{"compound": "Sc3SbSe2", "space_group": "C2/c", "method": "DFT (r2SCAN)", "field gradient Vzz (Sb) [×10²¹ V/m²]": 1.30, "field gradient's asymmetry (Sb)": 0.04, "quadrupole coupling size (Sb) [MHz]": 17.1, "highest NQR line (Sb) [MHz]": 5.14}
{"compound": "CoPd6Ag", "space_group": "P4/mmm", "method": "DFT (r2SCAN)", "field gradient Vzz (Co) [×10²¹ V/m²]": -2.80, "field gradient's asymmetry (Co)": 0.00, "quadrupole coupling size (Co) [MHz]": 28.4, "highest NQR line (Co) [MHz]": 6.08, "field gradient Vzz (Ag) [×10²¹ V/m²]": 0.60, "field gradient's asymmetry (Ag)": 0.00}
{"compound": "Ca2Pd3Ge4Si", "space_group": "P-4m2", "method": "DFT (r2SCAN)", "field gradient Vzz (Ca) [×10²¹ V/m²]": 1.81, "field gradient's asymmetry (Ca)": 0.14, "quadrupole coupling size (Ca) [MHz]": 1.79, "highest NQR line (Ca) [MHz]": 0.382, "field gradient Vzz (Si) [×10²¹ V/m²]": -2.79, "field gradient's asymmetry (Si)": 0.00}
{"compound": "Ag5ZnGa", "space_group": "P4/mmm", "method": "DFT (r2SCAN)", "field gradient Vzz (Ga) [×10²¹ V/m²]": -1.37, "field gradient's asymmetry (Ga)": 0.00, "quadrupole coupling size (Ga) [MHz]": 5.66, "highest NQR line (Ga) [MHz]": 2.83}
{"compound": "NbV2Ir", "space_group": "P4_2/mmc", "method": "DFT (r2SCAN)", "field gradient Vzz (Nb) [×10²¹ V/m²]": 13.5, "field gradient's asymmetry (Nb)": 0.00, "quadrupole coupling size (Nb) [MHz]": 104, "highest NQR line (Nb) [MHz]": 17.4, "field gradient Vzz (V) [×10²¹ V/m²]": 1.27}
{"compound": "HfTiC", "space_group": "Pmmn", "method": "DFT (r2SCAN)", "field gradient Vzz (Hf) [×10²¹ V/m²]": 27.6, "field gradient's asymmetry (Hf)": 0.14, "quadrupole coupling size (Hf) [MHz]": 2248, "highest NQR line (Hf) [MHz]": 481, "field gradient Vzz (Ti) [×10²¹ V/m²]": -5.16, "field gradient's asymmetry (Ti)": 0.20}
{"compound": "LaInAl", "space_group": "P-6m2", "method": "DFT (r2SCAN)", "field gradient Vzz (La) [×10²¹ V/m²]": 2.26, "field gradient's asymmetry (La)": 0.00, "quadrupole coupling size (La) [MHz]": 11.3, "highest NQR line (La) [MHz]": 2.42, "field gradient Vzz (In) [×10²¹ V/m²]": 2.02, "field gradient's asymmetry (In)": 0.00}
{"compound": "HfPt8Cu2", "space_group": "C2/m", "method": "DFT (r2SCAN)", "field gradient Vzz (Cu) [×10²¹ V/m²]": 0.95, "field gradient's asymmetry (Cu)": 0.80}
{"compound": "Sc2ZrSe4", "space_group": "C2/m", "method": "DFT (r2SCAN)", "field gradient Vzz (Sc) [×10²¹ V/m²]": -1.92, "field gradient's asymmetry (Sc)": 0.02, "quadrupole coupling size (Sc) [MHz]": 10.2, "highest NQR line (Sc) [MHz]": 2.19, "field gradient Vzz (Zr) [×10²¹ V/m²]": -9.34, "field gradient's asymmetry (Zr)": 0.41}
{"compound": "PdTiTeO6", "space_group": "P-31c", "method": "DFT (r2SCAN)", "field gradient Vzz (Ti) [×10²¹ V/m²]": 3.08, "field gradient's asymmetry (Ti)": 0.00, "quadrupole coupling size (Ti) [MHz]": 18.4, "highest NQR line (Ti) [MHz]": 3.94, "field gradient Vzz (Te) [×10²¹ V/m²]": 2.77, "field gradient's asymmetry (Te)": 0.00}
{"compound": "La2YPt2", "space_group": "P4/mbm", "method": "DFT (r2SCAN)", "field gradient Vzz (La) [×10²¹ V/m²]": 7.20, "field gradient's asymmetry (La)": 0.97, "quadrupole coupling size (La) [MHz]": 35.8, "highest NQR line (La) [MHz]": 6.90, "field gradient Vzz (Y) [×10²¹ V/m²]": 5.51, "field gradient's asymmetry (Y)": 0.00}
{"compound": "La2Pt6BSb", "space_group": "Cm", "method": "DFT (r2SCAN)", "field gradient Vzz (B) [×10²¹ V/m²]": 0.92, "field gradient's asymmetry (B)": 0.76, "quadrupole coupling size (B) [MHz]": 0.902, "highest NQR line (B) [MHz]": 0.492, "field gradient Vzz (Sb) [×10²¹ V/m²]": -3.74, "field gradient's asymmetry (Sb)": 0.18}
{"compound": "Mg2PdZn3", "space_group": "R-3m", "method": "DFT (r2SCAN)", "field gradient Vzz (Mg) [×10²¹ V/m²]": 0.38, "field gradient's asymmetry (Mg)": 0.00, "quadrupole coupling size (Mg) [MHz]": 1.81, "highest NQR line (Mg) [MHz]": 0.543, "field gradient Vzz (Pd) [×10²¹ V/m²]": -3.95, "field gradient's asymmetry (Pd)": 0.00}
{"compound": "Sr2Au4Ga3Si", "space_group": "P-4m2", "method": "DFT (r2SCAN)", "field gradient Vzz (Sr) [×10²¹ V/m²]": 1.24, "field gradient's asymmetry (Sr)": 0.60, "quadrupole coupling size (Sr) [MHz]": 9.15, "highest NQR line (Sr) [MHz]": 1.48, "field gradient Vzz (Si) [×10²¹ V/m²]": -2.40, "field gradient's asymmetry (Si)": 0.00}
{"compound": "ZnNiFeO(PO4)2", "space_group": "Pnma", "method": "r²SCAN+U", "field gradient Vzz (Zn) [×10²¹ V/m²]": 3.90, "field gradient's asymmetry (Zn)": 0.21, "quadrupole coupling size (Zn) [MHz]": 11.5, "highest NQR line (Zn) [MHz]": 3.43, "field gradient Vzz (Ni) [×10²¹ V/m²]": 3.23, "field gradient's asymmetry (Ni)": 0.51}
{"compound": "BaMg4Si2", "space_group": "Cmmm", "method": "DFT (r2SCAN)", "field gradient Vzz (Ba) [×10²¹ V/m²]": 5.16, "field gradient's asymmetry (Ba)": 0.02, "quadrupole coupling size (Ba) [MHz]": 29.4, "highest NQR line (Ba) [MHz]": 14.7, "field gradient Vzz (Si) [×10²¹ V/m²]": 3.68, "field gradient's asymmetry (Si)": 0.11}